Computed values

1. Fe0.77P0.15Ta0.08 amorphous alloy: r²SCAN (remark: a learned potential made the glass) mass density 8.378 g/cm^3, average number of nearest neighbors per atom 12.525, mean nearest-neighbour bond distance 2.606 angstrom, formation energy per atom (E_form) -0.070 eV/atom
2. rhombohedral Li6MgNiCr6O14 (space group R-3): r²SCAN+U ρ 4.46 g/cm^3, energy relative to competing phases 13 meV/atom
3. orthorhombic Li2Ga2TiGeO8 (space group P212121): r²SCAN ρ 4.82 g/cm^3, energy relative to competing phases 38 meV/atom, cohesive energy per atom 5.22 eV/atom
4. monoclinic La4Sc2O9 (space group Cm): HSE06 ρ 5.447 g/cm^3, mean nearest-neighbour (NN) spacing 2.177 angstrom, a 13.18 angstrom, lattice parameter b 3.805 angstrom, c lattice constant 10.71 angstrom, conventional unit cell angle β 116.4 degrees
5. tetragonal AgPd (space group P4/nmm), (4,4) superlattice: r²SCAN ρ 11.10 g/cm^3, mean nearest-neighbour (NN) spacing 2.791 angstrom, a 2.827 angstrom, c lattice constant 16.04 angstrom, average distance from Ag to its 12 nearest neighbors 2.869 angstrom, average distance from Pd to its 12 nearest neighbors 2.792 angstrom
6. a-Hf0.95Nb0.05Ox: r²SCAN+rVV10 (remark: a learned potential made the glass) mass density 9.38 g/cm^3
7. trigonal CaPd5C3 (space group P3): r²SCAN ρ 7.96 g/cm^3, energy relative to competing phases 71 meV/atom, density of states at the Fermi level 0.72 per eV per atom
8. AgAu5Zn2 (space group I4/mmm): r²SCAN ρ 15.28 g/cm^3, mean nearest-neighbour (NN) spacing 2.849 angstrom, a 5.795 angstrom, c lattice constant 7.920 angstrom, mean bond length between the Zn site and its 12 nearest neighbours 2.865 angstrom
9. rhombohedral Ti2(PO4)3 (space group R-3c): HSE06 ρ 2.72 g/cm^3, energy relative to competing phases 93 meV/atom
10. orthorhombic In2B4N3P3 (space group C222): r²SCAN ρ 4.786 g/cm^3, mean nearest-neighbour (NN) spacing 1.813 angstrom, a 4.544 angstrom, lattice parameter b 15.01 angstrom, c lattice constant 4.150 angstrom, mean bond length between the In site and its 2 nearest neighbours 2.440 angstrom
11. orthorhombic Zr2Mg3Ge (space group Pmm2): r²SCAN ρ 4.425 g/cm^3, mean nearest-neighbour (NN) spacing 2.789 angstrom, a 3.228 angstrom, lattice parameter b 4.685 angstrom, c lattice constant 8.137 angstrom, mean bond length between the Mg site and its 3 nearest neighbours 2.707 angstrom
12. monoclinic Ba2Mg2Ag (space group C2/c): r²SCAN ρ 4.05 g/cm^3
13. a-Ge0.44S0.23Te0.22Se0.11: r²SCAN+rVV10 (remark: a learned potential made the glass) mass density 4.538 g/cm^3, E 25.556 GPa, average number of nearest neighbors per atom 2.840, mean nearest-neighbour bond distance 2.493 angstrom, formation energy per atom (E_form) -0.092 eV/atom
14. cubic Ti8C3N4 (space group P4332): r²SCAN+rVV10 ρ 5.09 g/cm^3, energy relative to competing phases -24 meV/atom, cohesive energy per atom 7.05 eV/atom, density of states at the Fermi level 0.30 per eV per atom
15. Sc6In2O (space group Fm-3m): r²SCAN ρ 4.73 g/cm^3, energy relative to competing phases 23 meV/atom, cohesive energy per atom 4.57 eV/atom, density of states at the Fermi level 0.72 per eV per atom
16. CuSc6S8 (space group Fm-3m): r²SCAN+rVV10 ρ 3.57 g/cm^3, energy relative to competing phases 120 meV/atom, cohesive energy per atom 5.56 eV/atom, density of states at the Fermi level 0.19 per eV per atom